Simulation summary

* GeSiN2S [P-1]: PET-MAD, harmonic, on a structure that the potential relaxed and DFT didn't first phononic band gap edge ratio from a machine-learned interatomic potential (upper/lower, 1 when there is no gap) 1, zero-point energy from a machine-learned potential 86.5 meV atom⁻¹, MLIP vibrational entropy S_vib at 298 K 82.5 J/(mol K)
* ZrTa2S6 [P-31m]: a learned potential, harmonic, on a structure that the potential relaxed and DFT didn't first phononic band gap edge ratio from a machine-learned interatomic potential (upper/lower, 1 when there is no gap) 1.18, zero-point energy from a machine-learned potential 41.8 meV atom⁻¹, MLIP vibrational entropy S_vib at 298 K 262.8 J/(mol K)
* Gd2MgO4 [P-3m1]: PET-OMat, harmonic, on a structure that the potential relaxed and DFT didn't first phononic band gap edge ratio from a machine-learned interatomic potential (upper/lower, 1 when there is no gap) 1, zero-point energy from a machine-learned potential 55.1 meV atom⁻¹, MLIP vibrational entropy S_vib at 298 K 164.5 J/(mol K)
* CuScO [R3]: PET-MAD, harmonic, on a structure that the potential relaxed and DFT didn't first phononic band gap edge ratio from a machine-learned interatomic potential (upper/lower, 1 when there is no gap) 1, zero-point energy from a machine-learned potential 50.2 meV atom⁻¹, MLIP vibrational entropy S_vib at 298 K 76.8 J/(mol K)
* Li3NbO3 [Pmn21]: PET-MAD, harmonic, on a structure that the potential relaxed and DFT didn't first phononic band gap edge ratio from a machine-learned interatomic potential (upper/lower, 1 when there is no gap) 1, zero-point energy from a machine-learned potential 75.3 meV atom⁻¹, MLIP vibrational entropy S_vib at 298 K 99.4 J/(mol K)
* BaAu2GeSe4 [C2221]: a learned potential, harmonic, on a structure that the potential relaxed and DFT didn't first phononic band gap edge ratio from a machine-learned interatomic potential (upper/lower, 1 when there is no gap) 1.23, zero-point energy from a machine-learned potential 24.3 meV atom⁻¹, MLIP vibrational entropy S_vib at 298 K 342.4 J/(mol K)
* Al2Si2O7 [C2/c]: a learned potential, harmonic, on a structure that the potential relaxed and DFT didn't first phononic band gap edge ratio from a machine-learned interatomic potential (upper/lower, 1 when there is no gap) 1.06, zero-point energy from a machine-learned potential 101.8 meV atom⁻¹, MLIP vibrational entropy S_vib at 298 K 130 J/(mol K); vs lab value: Al2Si2O7 (metakaolinite): standard entropy 32.8 cal/(mol K) (298 K)
* Sr5Mg8Hg4PbAs12 [C2/m], element: Pb: a learned potential, harmonic, on a structure that the potential relaxed and DFT didn't first phononic band gap edge ratio from a machine-learned interatomic potential (upper/lower, 1 when there is no gap) 1.18, zero-point energy from a machine-learned potential 27.9 meV atom⁻¹, MLIP vibrational entropy S_vib at 298 K 1134 J/(mol K), average vibrational frequency of Pb from a machine-learning potential 46 1/cm, rms displacement of Pb along one axis at 298 K from a machine-learned potential 0.163 Å
* SrY2NiO5 [P21/c]: PET-OMat, harmonic, on a structure that the potential relaxed and DFT didn't first phononic band gap edge ratio from a machine-learned interatomic potential (upper/lower, 1 when there is no gap) 1, zero-point energy from a machine-learned potential 52.5 meV atom⁻¹, MLIP vibrational entropy S_vib at 298 K 213.3 J/(mol K)
* Y5C3P [Pbam]: PET-MAD, harmonic, on a structure that the potential relaxed and DFT didn't first phononic band gap edge ratio from a machine-learned interatomic potential (upper/lower, 1 when there is no gap) 1, zero-point energy from a machine-learned potential 43.8 meV atom⁻¹, MLIP vibrational entropy S_vib at 298 K 242.1 J/(mol K)
* Cu4HfO4 [Pcca]: PET-MAD, harmonic, on a structure that the potential relaxed and DFT didn't first phononic band gap edge ratio from a machine-learned interatomic potential (upper/lower, 1 when there is no gap) 1.36, zero-point energy from a machine-learned potential 54.0 meV atom⁻¹, MLIP vibrational entropy S_vib at 298 K 238.5 J/(mol K)
* Hg3Cd8MnTe12 [P1], element: Mn: a learned potential, harmonic, on a structure that the potential relaxed and DFT didn't first phononic band gap edge ratio from a machine-learned interatomic potential (upper/lower, 1 when there is no gap) 1.15, zero-point energy from a machine-learned potential 19.0 meV atom⁻¹, MLIP vibrational entropy S_vib at 298 K 1150 J/(mol K), average vibrational frequency of Mn from a machine-learning potential 154 1/cm, rms displacement of Mn along one axis at 298 K from a machine-learned potential 0.145 Å
* LaGdCuTiO6 [P21]: a learned potential, harmonic, on a structure that the potential relaxed and DFT didn't first phononic band gap edge ratio from a machine-learned interatomic potential (upper/lower, 1 when there is no gap) 1, zero-point energy from a machine-learned potential 60.1 meV atom⁻¹, MLIP vibrational entropy S_vib at 298 K 212 J/(mol K)
* LaSnTaO6 [P21/c]: PET-MAD, harmonic, on a structure that the potential relaxed and DFT didn't first phononic band gap edge ratio from a machine-learned interatomic potential (upper/lower, 1 when there is no gap) 1.01, zero-point energy from a machine-learned potential 63.4 meV atom⁻¹, MLIP vibrational entropy S_vib at 298 K 184.5 J/(mol K)
* Sr2SbF [P4/nmm]: PET-MAD, harmonic, on a structure that the potential relaxed and DFT didn't first phononic band gap edge ratio from a machine-learned interatomic potential (upper/lower, 1 when there is no gap) 1.09, zero-point energy from a machine-learned potential 25.4 meV atom⁻¹, MLIP vibrational entropy S_vib at 298 K 157.6 J/(mol K)
* Ba3FeWN5 [C2/m]: PET-OMat, harmonic, on a structure that the potential relaxed and DFT didn't first phononic band gap edge ratio from a machine-learned interatomic potential (upper/lower, 1 when there is no gap) 1.05, zero-point energy from a machine-learned potential 51.5 meV atom⁻¹, MLIP vibrational entropy S_vib at 298 K 289 J/(mol K)